DFT results

At the HSE06 with spin–orbit coupling level, conduction electrons in ZnKAs in P63/mmc shows a Seebeck coefficient at 900 K (doping 1e+18 per cm³) of -388 μV/K, a Seebeck coefficient at 900 K (doping 1e+19 per cm³) of -205 μV/K and a Seebeck coefficient at 900 K (doping 1e+20 per cm³) of -110 μV/K.